With r²SCAN, we obtain for SrMgO₂ (space group Pnma) a net magnetization of 0.0 μ_B/atom.
Calculations on chalcopyrite MgSnAs2 (space group I-42d) with r²SCAN yield a net magnetization of 0.0 μ_B/atom.
With r²SCAN, we obtain for YFePdSi₂ (space group I-4m2) a net magnetization of 0.0 μ_B/atom.
Calculations on Fr₂ZnO₂ (space group I4/mmm) with r²SCAN+rVV10 yield a net magnetization of 0.0 μ_B/atom.
With PBE+D3, we obtain for Fe2P-type Pd₂Ge a net magnetization of 0.0 μ_B/atom.
Calculations on Cs₃NbF₇ (space group Cm) with r²SCAN yield a net magnetization of 0.1 μ_B/atom.
With r²SCAN, we obtain for CrPt₂ (space group I4/mmm) a net magnetization of 0.0 μ_B/atom.
With r²SCAN, we obtain for V13Mn3 (space group Amm2) a net magnetization of 0.0 μ_B/atom.
With r²SCANh, we obtain for LiMnP (space group R-3m) a net magnetization of 0.0 μ_B/atom.
With r²SCAN, we obtain for Ag₃HgF₇ (space group Cm) a net magnetization of 0.0 μ_B/atom.
With r²SCAN, we obtain for Ra₃Sc₂IrO₉ (space group P-3m1) (remark: the magnetic order is undecided) a net magnetization of 0.0 μ_B/atom.
Calculations on Pb2TiO(AsO4)2 (space group P21/c) with HSE06 yield a net magnetization of 0.0 μ_B/atom.
With r²SCAN, we obtain for Ge₂MoSiO₆ (space group R3) a net magnetization of 0.2 μ_B/atom.
Calculations on BaCaMnCoO5 (space group I4/mmm) (-1% uniaxial strain along [001]) with HSE06 yield a net magnetization of 0.8 μ_B/atom.
Calculations on CrFeAl₄ (space group P4/mmm) with r²SCAN yield a net magnetization of 0.0 μ_B/atom.
Calculations on Pt₃Ir₂PdNi₆ (space group Pmm2) with HSE06 (remark: doubtful: the cell isn't fully relaxed) yield a net magnetization of 0.7 μ_B/atom.
Calculations on FeCd₂Ag (space group P4/mmm) (biaxial ε_∥ = +3%, (001) plane) with GGA-PBEsol yield a net magnetization of 0.6 μ_B/atom.
Calculations on Rb4NpPu3Te8 (space group R-3m) with r²SCAN+rVV10 yield a net magnetization of 1.2 μ_B/atom.
With r²SCAN, we obtain for Ba₃Sc₂O₅Cl₂ (space group I4/mmm) a net magnetization of 0.0 μ_B/atom.
With r²SCAN, we obtain for Ba3CuOs2O9 (space group C2/m) a net magnetization of 0.0 μ_B/atom.
With r²SCAN, we obtain for InHf₃N₅ (space group P2₁/m) a net magnetization of 0.0 μ_B/atom.
With r²SCAN, we obtain for La₂Co₇ (space group R-3m) a net magnetization of 1.1 μ_B/atom. Experiment gives La2Co7 (P63/mmc) a saturation moment per atom of 0.733 μB.
Calculations on MnPt₆In (space group P4/mmm) (shear strain of +5.4% between the [110] and [001] directions) with GGA-PBEsol yield a net magnetization of 0.5 μ_B/atom.
Calculations on MnPdAu₄ (space group C2/m) with r²SCAN yield a net magnetization of 0.0 μ_B/atom.